| compound | symmetry | theory | result |
|---|---|---|---|
| Sr2PdPuO6 | R-3 | r2SCAN+U | unit cell volume (hexagonal axes) 416.7 Å³; number of atoms in the cell 30 |
| AgTaZr | P4/nmm, no. 129 | EAM (force field) | cell volume V (Z = 2) 117.2 Å³ |
| Zn2Pb4S3Se3 | C2/m, no. 12 | MACE-MPA-0 (machine-learned potential) | cell volume 658.8 Å³; number of formula units Z 2 |
| MoNbTi2Si4 | Pmmm, no. 47 | vdW-DF2 | unit cell volume 127.8 Å³; number of formula units Z 1; volume per atom 15.98 Å³ |
| SnHfS4 | I-4m2, no. 119 | PET-OMat-S (machine-learned potential) | cell volume V (12 atoms) 313.1 Å³ |
| GaTa2C | R-3m, no. 166 | DFT-r2SCAN | conventional cell volume (hexagonal axes, 12 atoms) 172.4 Å³ |
| Cs3ScF6 | P21/c | DFT-r2SCAN | cell volume V (20 atoms) 442.0 Å³ |
| MnRh2Pt3 | C2/c | DFT-r2SCAN | unit cell volume (Z = 4) 349.4 Å³; volume per atom 14.56 Å³ |
| Sr2CoIrO6 | I4/m | DFT-r2SCAN | cell volume V (20 atoms) 240.4 Å³ |
| Bi2LaLiO7 | I-4m2, no. 119 | DFT (LDA) | volume of the unit cell (Z = 2) 318.7 Å³ |
| ordered Al0.5In0.5Sb | Ima2, no. 46 | DFT (LDA) | unit cell volume 980.3 Å³; number of atoms in the cell 32 |
| Cu2Ni2Co | R3m, no. 160 | DFT-PBE | volume of the conventional unit cell (hexagonal axes) 169.2 Å³; number of formula units Z 3 |